Within r²SCAN with HSE06 band edges, Ho on Sr's site in Ba2SrSeO6 in Fm-3m (in the growth that favours it most) is found to have a formation energy with the Fermi level at midgap of 0.75 eV.
Within r²SCAN, with independent particles, Ba3Pt2Zn2As4 in #164 is found to have a k (film, λ = 365 nm) of 1.51 and a thin-film refractive index (n) at λ = 365 nm of 2.95.
Sb vacancy in In2AlSb3 in I-4m2 (site 2c at 0 0.5 0.25, in the growth that favours it most) was studied in r²SCAN+rVV10 with HSE06 band edges (remark: further charges may be stable), where its defect formation energy of the +1 charge state for E_F at the valence band edge equals 1.84 eV, its defect formation energy of the 0 charge state for E_F at the valence band edge equals 2.16 eV, its defect formation energy of the -1 charge state for E_F at the valence band edge equals 2.35 eV, its defect formation energy of the -2 charge state for E_F at the valence band edge equals 3.26 eV and its defect formation energy of the -3 charge state for E_F at the valence band edge equals 4.16 eV.
Within MS0, Ca6Te2S3Se in C2 (remark: doubtful) is found to have a CBM effective mass of 0.41 m_0.